DFT results

## melilite-type Y₂Be₂SiO₇
DFT-r2SCAN results
remark: without LO-TO splitting
top optical phonon: 1023 cm-1

## rhombohedral CaB₉N (space group R3̄m)
DFT-r2SCAN results
bulk modulus: 212 GPa

## orthorhombic Cu₂TiSe₂Te (space group Imm2), +1.5% biaxial strain in the (001) plane
mBJ results
calculated smallest direct gap: 0.862 eV

## orthorhombic BaCaAl₄O₈ (space group Imm2), valence-band holes
HSE06 with spin–orbit coupling results
remark: The holes are so heavy that they may hop rather than move in bands, which the calculation assumes
Seebeck coefficient at 900 K (doping 1e+18 per cm³): 851 μV/K
Seebeck coefficient at 900 K (doping 1e+19 per cm³): 653 μV/K
Seebeck coefficient at 900 K (doping 1e+20 per cm³): 454 μV/K
Seebeck coefficient at 900 K (doping 1e+21 per cm³): 257 μV/K

## Sc4Nb4Sn3Ge (space group I4mm)
r²SCAN+SOC results
density of states within about 0.4 eV of the Fermi level: 0.751 states/eV per atom

## monoclinic SrAu₃Sn₂ (space group C2/m)
DFT-r2SCAN results
remark: metallic, and in good metals electrons carry most of the heat
bulk over shear modulus: 4.47
longitudinal sound speed: 2.90 km/s
transverse sound speed: 1.20 km/s
mean sound speed: 1.36 km/s
Debye temperature: 142 K
minimum lattice thermal conductivity: 0.36 W/(m K)

## tetragonal MgAuZn (space group I4mm)
DFT-r2SCAN results
electrons per atom (filled shells, Au 5d): 9.8
band centre from the Fermi level (filled shells, Au 5d): -5.11 eV
electrons per atom (filled shells, Zn 3d): 10
band centre from the Fermi level (filled shells, Zn 3d): -7.71 eV

## AgCl (100) [Fm3̄m]/SrWO₄ (001) [I4₁/a]
r²SCAN+rVV10 results
work of separation: 0.678 J/m²
shortest distance across: 2.42 Å
interface dipole: -0.0651 eV

## orthorhombic HfTaIr (space group Pmmn)
DFT-r2SCAN results
colour CIELAB (L*): 78
colour CIELAB (a*): 2
colour CIELAB (b*): 5
colour CIELAB (C*): 5

## Zr₃Ir/InAlP₂ (110) interface
DFT-r2SCAN results
interface energy: -0.45 J/m²

## OsOF4 (space group P21/c)
r²SCAN+rVV10 results
elastic constant (C11): 28.1 GPa
elastic constant (C12): 13.1 GPa
elastic constant (C13): 13.0 GPa
elastic constant (C22): 37.1 GPa
elastic constant (C23): 20.4 GPa
elastic constant (C33): 31.6 GPa

## trigonal Ca₃Rh₂Pd₂As₄ (space group P3̄m1)
DFT-r2SCAN results
shear modulus: 33.0 GPa
Young's modulus: 87.4 GPa
Poisson ratio: 0.33
density: 6.15 g/cm³
hydrostatic bulk modulus: 77.9 GPa
universal anisotropy index: 0.48

## amorphous Hf67Al18La15 oxide
r²SCAN+rVV10 results
remark: a learned potential made the glass
harmonic heat capacity (500 K): 0.361 J/(g K)
harmonic heat capacity (600 K): 0.373 J/(g K)

## monoclinic Na₄CdTeO₆ (space group C2)
DFT-r2SCAN results
electrons per atom (filled shells, O 2p): 5.2
band centre from the valence band top (filled shells, O 2p): -1.90 eV

## a-Co₉₀B₁₀
DFT-r2SCAN results
remark: a learned potential made the glass
density: 8.666 g/cm³
mean coordination: 12.38
mean bond length: 2.453 Å
formation energy: 0.081 eV/atom

## CdP4 (space group P21/c)
DFT-r2SCAN results
shear modulus: 32.4 GPa
Young's modulus: 83.2 GPa
Poisson ratio: 0.28
density: 3.79 g/cm³
hydrostatic bulk modulus: 63.9 GPa
universal anisotropy index: 0.57
measured: density 3.9 g/cm³ (monoclinic)